{"formula": "SrPdCu", "sg": "Pnma, #62", "xc": "r2SCAN meta-GGA", "net magnetic moment [μB per formula unit]": 0.00}
{"formula": "Mn2Ge2O7", "sg": "C2/m, #12", "xc": "r2SCAN+U", "net magnetic moment [μB per formula unit]": 0.00}